Simulation summary

formula; space group; case; functional; remark; result
HfTi5C6; C2/m, monoclinic; -; DFT-r2SCAN; -; calculated band gap Eg 0.00 eV
HgZn2Te3; Cc, monoclinic; point defect Hg_{Zn}, site 4a at 0.0 0.25 0.5, in the growth that favours it most; r2SCAN+rVV10 with HSE06 band edges; -; formation energy with the Fermi level at midgap 0.04 eV
a-Ge31Te36Se33; -; -; r2SCAN with HSE06's shift; "a learned potential made the glass; this method failed a lab check: Tauc gap, between like materials"; calculated Tauc gap energy ET 0.818 eV
V2PdPt; P4/mmm, tetragonal; -; r2SCAN + SOC; -; "orbital moment per V atom (M ∥ c) -0.009 μB; V orbital moment for magnetization along the a axis -0.003 μB"
Cu3CdO4; Pm-3n, cubic; temperature: 300, mass of: Cd, mass: 40.1; Boltzmann equation in r2SCAN+U, with Cd's mass set to 40.1; without scattering by spins; "b-axis κL at 300 K (r2SCAN+U, phonon BTE, one element's mass altered) 10.91 W/(m K); κL along c at 300 K (r2SCAN+U BTE, modified mass for one element) 10.91 W/(m K)"
1T-HfS2; P-3m1; Dy on Hf's site; DFT-HSE06; 4f levels left out; "(0/-) charge transition level above the VBM 0.03 eV; (0/-) charge transition level below the CBM 1.85 eV"
Cu6Zn5Si; Cmmm, orthorhombic; -; DFT-r2SCAN; -; "imaginary dielectric function ε2 (interband only) at 0.5 eV 79; imaginary dielectric function ε2 (interband only) at 0.75 eV 29; imaginary dielectric function ε2 (interband only) at 1 eV 16; imaginary dielectric function ε2 (interband only) at 1.25 eV 9.6; imaginary dielectric function ε2 (interband only) at 1.5 eV 8.4; imaginary dielectric function ε2 (interband only) at 2 eV 13"
Ca2CrTaO6; C2/m, monoclinic; -; r2SCAN+U and HSE06; -; "band center of the strongest IR absorption 578 cm^-1; maximum IR mode intensity 1844 km/mol; total integrated IR intensity 11986 km/mol; highest longitudinal-optic (LO) polar mode frequency 807 cm^-1"
SrBi2O4; C2/m; Pb on Bi's site, site 4i at 0.42 0 0.73, in the growth that favours it most; r2SCAN+rVV10 with HSE06 band edges; -; formation energy with the Fermi level at midgap 0.35 eV
Rb2Pu2ZrSe6; C2/m; -; r2SCAN+rVV10; -; average electron effective mass 5.40 mₑ
SrIn4Ga3; P4/mmm, tetragonal; -; DFT-r2SCAN; -; Fermi-level density of states 0.29 per eV per atom
Ho5ErN6; C2/m, monoclinic; -; DFT-HSE06; 4f levels left out; calculated direct gap Eg^dir 1.38 eV